Simulation summary

Calculations on orthorhombic Na2Ga2GeSe6 in Fdd2 with r²SCAN+rVV10 and r²SCAN yield a largest longitudinal e of 0.45 C/m² and a size of hydrostatic d of 1.5 pC/N.
With r²SCAN and HSE06, we obtain for trigonal BaRuSbO6 in P312 a largest longitudinal e of 0.37 C/m², a largest longitudinal d of 4.3 pC/N, a largest shear d of 9.1 pC/N, a size of hydrostatic d of 0.0 pC/N, a largest longitudinal g of 33.0 mV m/N and a largest thickness coupling k2 of 0.5 %.
With r²SCAN, we obtain for Ca3LaP3 in P213 a largest longitudinal e of 0.33 C/m², a largest longitudinal d of 6.1 pC/N, a largest shear d of 10.5 pC/N, a size of hydrostatic d of 0.0 pC/N, a largest longitudinal g of 28.0 mV m/N and a largest thickness coupling k2 of 0.5 %.
With r²SCAN, we obtain for KYSiS4 in P21 a largest longitudinal e of 0.27 C/m², a largest longitudinal d of 4.1 pC/N, a largest shear d of 8.1 pC/N, a size of hydrostatic d of 1.4 pC/N, a largest longitudinal g of 57.2 mV m/N and a largest thickness coupling k2 of 1.1 %.
With r²SCAN, we obtain for GaAlN2 in P3m1 a largest longitudinal e of 1.03 C/m², a largest longitudinal d of 3.3 pC/N, a largest shear d of 4.5 pC/N, a size of hydrostatic d of 0.2 pC/N, a largest longitudinal g of 36.5 mV m/N and a largest thickness coupling k2 of 3.0 %.
Calculations on rhombohedral CdIn4P4Se in R3m with r²SCAN+rVV10 and r²SCAN yield a largest longitudinal e of 0.11 C/m², a largest longitudinal d of 1.3 pC/N, a largest shear d of 2.3 pC/N, a size of hydrostatic d of 0.1 pC/N, a largest longitudinal g of 12.3 mV m/N and a largest thickness coupling k2 of 0.1 %.
With r²SCAN, we obtain for Ba2HfZrN4 in P4mm a largest longitudinal e of 0.15 C/m², a largest longitudinal d of 1.1 pC/N, a largest shear d of 1.0 pC/N, a size of hydrostatic d of 1.0 pC/N, a largest longitudinal g of 5.9 mV m/N and a largest thickness coupling k2 of 0.1 %.
With PBEsol+U, we obtain for BaEu2PtO5 in P-4b2 a largest longitudinal e of 0.00 C/m², a largest longitudinal d of 0.0 pC/N, a largest shear d of 0.0 pC/N, a size of hydrostatic d of 0.0 pC/N, a largest longitudinal g of 0.0 mV m/N and a largest thickness coupling k2 of 0.0 %.
With r²SCAN, we obtain for monoclinic CuZnGaSe3 in Cm a largest longitudinal e of 0.09 C/m², a largest longitudinal d of 1.1 pC/N, a largest shear d of 2.0 pC/N, a size of hydrostatic d of 0.4 pC/N, a largest longitudinal g of 10.7 mV m/N and a largest thickness coupling k2 of 0.1 %.
With r²SCAN, we obtain for Mg2SnSiN4 in I-42m a largest longitudinal e of 0.75 C/m², a largest longitudinal d of 3.0 pC/N, a largest shear d of 6.0 pC/N, a size of hydrostatic d of 0.0 pC/N, a largest longitudinal g of 36.5 mV m/N and a largest thickness coupling k2 of 2.1 %.
With r²SCAN, we obtain for tetragonal MgGeP2 in I-42d a largest longitudinal e of 0.16 C/m², a largest longitudinal d of 1.7 pC/N, a largest shear d of 4.6 pC/N, a size of hydrostatic d of 0.0 pC/N, a largest longitudinal g of 18.0 mV m/N and a largest thickness coupling k2 of 0.2 %.
Calculations on triclinic HfTiO4 in P1 with r²SCAN yield a largest longitudinal e of 1.76 C/m², a largest longitudinal d of 9.8 pC/N, a largest shear d of 20.4 pC/N, a size of hydrostatic d of 5.5 pC/N, a largest longitudinal g of 33.4 mV m/N and a largest thickness coupling k2 of 3.9 %.
Calculations on Sr2BiAlTe5 in Cmc21 with r²SCAN+rVV10 and r²SCAN yield a largest longitudinal e of 0.29 C/m², a size of hydrostatic d of 6.6 pC/N, a largest thickness coupling k2 of 0.4 % and a largest clamped film e31f of 0.54 C/m².
Calculations on chalcopyrite ZnSiP2 in I-42d with r²SCAN yield a largest longitudinal e of 0.05 C/m², a largest longitudinal d of 0.3 pC/N, a largest shear d of 1.3 pC/N, a size of hydrostatic d of 0.0 pC/N, a largest longitudinal g of 3.2 mV m/N and a largest thickness coupling k2 of 0.0 %.
Calculations on Ba3Co3(TeO6)(PO4)2 in P321 with r²SCAN+U and HSE06 yield a largest longitudinal e of 0.43 C/m², a largest longitudinal d of 8.9 pC/N, a largest shear d of 18.0 pC/N, a size of hydrostatic d of 0.0 pC/N, a largest longitudinal g of 94.5 mV m/N and a largest thickness coupling k2 of 2.0 %.
Calculations on monoclinic Cd2Ge2AsP3 in C2 with r²SCAN yield a largest longitudinal e of 0.07 C/m², a largest longitudinal d of 0.7 pC/N, a largest shear d of 2.4 pC/N, a size of hydrostatic d of 0.2 pC/N, a largest longitudinal g of 5.4 mV m/N and a largest thickness coupling k2 of 0.0 %.
With r²SCAN, we obtain for monoclinic SrBiO2(NO3) in Cm a largest longitudinal e of 0.21 C/m², a largest longitudinal d of 2.2 pC/N, a largest shear d of 4.2 pC/N, a size of hydrostatic d of 2.3 pC/N, a largest longitudinal g of 24.8 mV m/N and a largest thickness coupling k2 of 0.6 %.
With r²SCAN, we obtain for hexagonal Li2O2 in P-62m a largest longitudinal e of 0.22 C/m², a largest longitudinal d of 1.7 pC/N, a largest shear d of 3.3 pC/N, a size of hydrostatic d of 0.0 pC/N, a largest longitudinal g of 27.6 mV m/N and a largest thickness coupling k2 of 0.4 %.
With r²SCAN+U and HSE06, we obtain for rhombohedral CoIn2GeO6 in R3 a largest longitudinal e of 1.94 C/m², a largest longitudinal d of 8.6 pC/N, a largest shear d of 6.9 pC/N, a size of hydrostatic d of 8.5 pC/N, a largest longitudinal g of 54.6 mV m/N and a largest thickness coupling k2 of 10.5 %.
Calculations on orthorhombic BaAlSi4O3N5 in Cmc21 with r²SCAN yield a largest longitudinal e of 0.66 C/m², a largest longitudinal d of 3.4 pC/N, a largest shear d of 8.4 pC/N, a size of hydrostatic d of 0.2 pC/N, a largest longitudinal g of 21.3 mV m/N and a largest thickness coupling k2 of 0.9 %.
Calculations on Al(OH)3 in P212121 with r²SCAN yield a largest longitudinal e of 0.07 C/m², a largest longitudinal d of 0.4 pC/N, a largest shear d of 1.8 pC/N, a size of hydrostatic d of 0.0 pC/N, a largest longitudinal g of 7.2 mV m/N and a largest thickness coupling k2 of 0.0 %.
With r²SCAN+U and HSE06, we obtain for monoclinic Co2VO3(PO4) in Cm a largest longitudinal e of 2.14 C/m², a largest longitudinal d of 20.6 pC/N, a largest shear d of 25.2 pC/N, a size of hydrostatic d of 6.9 pC/N, a largest longitudinal g of 110 mV m/N and a largest thickness coupling k2 of 15.9 %.
With r²SCAN, we obtain for Zr3WN6 in Cmc21 a largest longitudinal e of 0.70 C/m², a largest longitudinal d of 2.1 pC/N, a largest shear d of 4.6 pC/N, a size of hydrostatic d of 0.0 pC/N, a largest longitudinal g of 8.4 mV m/N and a largest thickness coupling k2 of 0.4 %.
Calculations on tetragonal Sb2O(SO4)2 in P41212 with r²SCAN yield a largest longitudinal e of 0.00 C/m², a largest longitudinal d of 0.0 pC/N, a largest shear d of 18.8 pC/N, a size of hydrostatic d of 0.0 pC/N, a largest longitudinal g of 0.0 mV m/N and a largest thickness coupling k2 of 0.0 %.